Crystal  Space group  Method  Electron-phonon resistivity at 300 K [uOhm cm]
Zr3ZnC  Cmcm  r2SCAN  61.0
Ta₅W₄  P3̄m1, trigonal  r2SCAN  10.1
LaRhIn₅  P4/mmm, tetragonal  r2SCAN  14.0
Sm2Pd4Ga3  Cmce  PBEsol  90.7
Ni2In3  P-3m1  r2SCAN  7.2